Calculations on palmierite-type Ba3Nb2O8 with DFT-r2SCAN yield a magnetic moment per formula unit of 0.00 μB. Calculations on MnSn3O8 in Cmmm with r2SCAN+rVV10 yield a magnetic moment per formula unit of 0.00 μB. With r2SCAN+U+rVV10, we obtain for Pb2VCl6 in R-3 a magnetic moment per formula unit of 0.00 μB. Calculations on K2NiF4-type Ba2ZrO4 with r2SCAN+rVV10 yield a magnetic moment per formula unit of 0.00 μB.